First-principles data

r2SCAN+U run on monoclinic Na2 Np1 O6 Sr3 in C2/m finished: conventional cell volume (Z = 2) = 374.2 Å³, volume per atom = 15.59 Å³
PBE run on hexagonal Co12 Li1 Mg1 P8 in P-6m2 finished: cell volume = 248.5 Å³, number of formula units Z = 1
r2SCAN run on cubic Cl6 Cs2 Ge1 in Fm-3m finished: unit-cell volume (Z = 4) = 1100 Å³
r2SCAN+rVV10 run on tetragonal Hg1 In2 P4 Sn1 in I-42m finished: unit cell volume = 404.6 Å³, number of formula units Z = 2, volume per atom = 25.29 Å³
MACE-MPA-0 (machine-learned potential) run on orthorhombic O8 Pb1 Si3 in Cmmm finished: unit cell volume = 229.0 Å³, number of formula units Z = 2, volume per atom = 9.542 Å³
r2SCAN+rVV10 run on triclinic C19 N1 in P-1 finished: volume of the unit cell = 690.4 Å³, number of formula units Z = 4
MACE-MPA-0 (machine-learned potential) run on hexagonal C2 Ga1 S1 Ti4 in P-6m2 finished: unit-cell volume (Z = 1) = 104.8 Å³, volume per atom = 13.10 Å³
r2SCAN+rVV10 run on SiCH3 in P-3 finished: volume of the conventional unit cell (Z = 2) = 99.80 Å³